First-principles data

According to r2SCAN, orthorhombic AuRhY$_{2}$ (space group Amm2) has an ε$_{1}$ at 633 nm of -1.6 and an imaginary part of the dielectric function at 633 nm of 17.

According to r2SCAN, orthorhombic LuNiSn$_{4}$ (space group Cmmm) has an ε$_{1}$ at 633 nm of -8.2 and an imaginary part of the dielectric function at 633 nm of 25.